First-principles data

compound	symmetry	system	functional	remark	result
Cs$_{2}$Rb$_{3}$PuO$_{6}$ (cesium rubidium plutonium oxide)	C2/m, monoclinic	-	DFT (r2SCAN)	-	distance to the convex hull 13 meV atom⁻¹; cohesive energy per atom 4.03 eV atom⁻¹; mass per unit volume 5.42 g cm⁻³; energy of formation including the spin-orbit interaction -2.091 eV atom⁻¹
CaPtH3	C2/c	-	DFT (r2SCAN)	-	average electron effective mass 0.45 m_e
Hf$_{2}$Sn$_{3}$S$_{4}$Se$_{6}$	P3m1, trigonal	+0.75% biaxial strain in the (0001) plane	HSE06+D3(BJ)	-	computed band gap 1.22 eV
CaCuAs (calcium copper arsenide)	P6$_{3}$/mmc, hexagonal	-	DFT (PBEsol)	-	N(E) within ~0.2 eV of E$_{F}$ 0.142 states/eV per atom
MgCoBO$_{4}$	Pnma, orthorhombic	missing cobalt atom (V$_\text{Co}$), in the growth that favours it most	r2SCAN with HSE06 band edges	-	defect formation energy ΔH$_{D}$,q (q = +1, E$_{F}$ = E$_{V}$) 3.36 eV; defect formation energy ΔH$_{D}$,q (q = 0, E$_{F}$ = E$_{V}$) 4.69 eV; defect formation energy ΔH$_{D}$,q (q = -2, E$_{F}$ = E$_{V}$) 8.68 eV; defect formation energy ΔH$_{D}$,q (q = -3, E$_{F}$ = E$_{V}$) 12.32 eV
TaV4W3	Pmmm	-	DFT (r2SCAN)	-	density of states at the Fermi energy 1.03 per eV per atom
fluorite CaF$_{2}$	-	oxygen–vacancy defect pair (O$_\text{F}$–V$_\text{F}$)	hybrid DFT (HSE06)	the host may rearrange around O_F–v_F(+2); shallow levels aren't counted	highest charge state in which the defect is stable 2 e
ZrSi2O6	C2/c	interstitial Zr	r2SCAN with HSE06 band edges	-	donor level (0/+) above E$_{v}$ 5.48 eV; donor level (0/+) below E$_{c}$ 1.30 eV; acceptor level (-/0) above E$_{v}$ 5.93 eV; acceptor level (-/0) below E$_{c}$ 0.85 eV; double acceptor level (2-/-) above E$_{v}$ 6.32 eV; double acceptor level (2-/-) below E$_{c}$ 0.46 eV
intermetallic ScPt$_{2}$	Pnma, orthorhombic	-	DFT (r2SCAN)	-	R(450 nm) 48 %; R(550 nm) 52 %; R(633 nm) 55 %; R(650 nm) 56 %
intermetallic ScHfPd$_{4}$Ga$_{2}$	P$\bar{6}$m2, hexagonal	-	DFT (r2SCAN)	-	avg. Bader vol. (Sc) 11.0 Å3; avg. Bader vol. (Hf) 14.1 Å3; avg. Bader vol. (Pd) 20.1 Å3; avg. Bader vol. (Ga) 14.9 Å3
CuInVO$_{5}$ (copper indium vanadium oxide)	P2$_{1}$/c, monoclinic	-	r2SCAN shifted to the HSE06 gap	-	threshold energy for direct absorption of 1 per micrometer 3.54 eV; computed offset of the absorption onset above the band gap 0.06 eV; threshold energy for direct absorption of 10 per micrometer 4.45 eV; direct optical absorption coefficient α at λ = 589 nm 0.00 per μm; photovoltaic efficiency limit of a 0.5 μm film from direct optical transitions 1.0 %
Ba$_{2}$CrO$_{4}$ (barium chromium oxide)	Pnma, orthorhombic	-	hybrid DFT (HSE06)	-	electronic contribution to the dielectric constant 3.77; refractive index 1.94; birefringence 0.085; sub-gap reflectivity R 0.102; electronic dipole polarizability 13.6 Å³ per formula unit